[DFT-r2SCAN] strontium palladium molybdenum oxide (Sr2PdMoO6) (space group C2/m): electron band mass = 0.73 m_e
[OFR2] V2WRh intermetallic (space group P4/mmm): average volume per atom = 13.9 Å³/atom